Calculated properties

MgZnSe2 (R3m, rhombohedral), Fe at the Mg position
functional: r2SCAN+rVV10 with HSE06 band edges
unpaired-electron count n_unp at a net charge of +1: 5
unpaired-electron count n_unp at a net charge of 0: 4

Ca3Ga2N4 (C2/c, monoclinic), N interstitial
functional: r2SCAN with HSE06 band edges
unpaired-electron count n_unp at a net charge of +2: 1
unpaired-electron count n_unp at a net charge of 0: 1
unpaired-electron count n_unp at a net charge of -1: 0.00